DFT results

CoFe7 (Im-3m) | PBEsol, quasi-harmonic to first order, at constant pressure, with the electrons' part, if any | isobaric heat capacity C_p at 300 K (PBEsol) 185.6 J/(mol K)
GaTlTe2 (I4/mcm) | PBEsol, quasi-harmonic to first order, at constant pressure, with the electrons' part, if any | isobaric heat capacity C_p at 300 K (PBEsol) 101.6 J/(mol K)
BaGd2NiO5 (Immm) | PBEsol, quasi-harmonic to first order, at constant pressure, with the electrons' part, if any | isobaric heat capacity C_p at 300 K (PBEsol) 197.1 J/(mol K)
Zn2Ni (Cmcm) | PBEsol, quasi-harmonic to first order, at constant pressure, with the electrons' part, if any | isobaric heat capacity C_p at 300 K (PBEsol) 73.8 J/(mol K)
Ni2Fe3 (I4/mmm) | PBEsol, quasi-harmonic to first order, at constant pressure, with the electrons' part, if any | isobaric heat capacity C_p at 300 K (PBEsol) 118.0 J/(mol K)
double perovskite TiNiLa2O6 | PBEsol, quasi-harmonic to first order, at constant pressure, with the electrons' part, if any | isobaric heat capacity C_p at 300 K (PBEsol) 206 J/(mol K)
CrMnSi2 (P21) | PBEsol, quasi-harmonic to first order, at constant pressure, with the electrons' part, if any | isobaric heat capacity C_p at 300 K (PBEsol) 87.6 J/(mol K)
BaSrF4 (P4/mmm) | PBEsol, quasi-harmonic to first order, at constant pressure, with the electrons' part, if any | isobaric heat capacity C_p at 300 K (PBEsol) 143.4 J/(mol K)
zircon (ZrSiO4) | PBEsol, quasi-harmonic to first order, at constant pressure, with the electrons' part, if any | isobaric heat capacity C_p at 300 K (PBEsol) 101.4 J/(mol K) [experiment: heat capacity = 101 J/(mol K) (zircon, 273 K, refractory material)]
CoB (Pnma) | PBEsol, quasi-harmonic to first order, at constant pressure, with the electrons' part, if any | isobaric heat capacity C_p at 300 K (PBEsol) 36.6 J/(mol K) [experiment: heat capacity = 34.6 J/(mol K) (B27, 298 K)]
B2 FeCo (Pm-3m) | PBEsol, quasi-harmonic to first order, at constant pressure, with the electrons' part, if any | isobaric heat capacity C_p at 300 K (PBEsol) 46.8 J/(mol K)
Pm3Er (P63/mmc) | PBEsol, quasi-harmonic to first order, at constant pressure, with the electrons' part, if any | isobaric heat capacity C_p at 300 K (PBEsol) 103.6 J/(mol K)
ordered LaBeGe0.5Si0.5 (P63mc) | PBEsol, quasi-harmonic to first order, at constant pressure, with the electrons' part, if any | isobaric heat capacity C_p at 300 K (PBEsol) 67.5 J/(mol K)
CuBe2AlO4 (P-3m1) | PBEsol, quasi-harmonic to first order, at constant pressure, with the electrons' part, if any | isobaric heat capacity C_p at 300 K (PBEsol) 125.6 J/(mol K)
ScSbO4 (I-4m2) | PBEsol, quasi-harmonic to first order, at constant pressure, with the electrons' part, if any | isobaric heat capacity C_p at 300 K (PBEsol) 112.2 J/(mol K)